* Ta2PdS5 [No. 63]: r²SCAN+rVV10 imaginary dielectric function ε2 (interband only) at 0.5 eV 3.4, imaginary dielectric function ε2 (interband only) at 0.75 eV 3.0, imaginary dielectric function ε2 (interband only) at 1 eV 4.2, imaginary dielectric function ε2 (interband only) at 1.25 eV 6.6, imaginary dielectric function ε2 (interband only) at 1.5 eV 12, imaginary dielectric function ε2 (interband only) at 2 eV 7.2
* Ca4MgSn3 [No. 140]: r²SCAN imaginary dielectric function ε2 (interband only) at 3 eV 15, imaginary dielectric function ε2 (interband only) at 5 eV 5.9